P4_12_12 SiO2 (001) deposited on Fm-3m Ni (100) by r2SCAN+rVV10 (remark: this method missed its lab check) → out-of-plane optical permittivity ε_∞,⊥ of the film 2.25
CaP(10-10) surface [P-62m], Ca termination above 2 P, Ca and Ca2P2 by r2SCAN → E − E_VBM of occupied surface states 0.32 eV, half the trace of the surface stress tensor (tensile positive) -0.7 N/m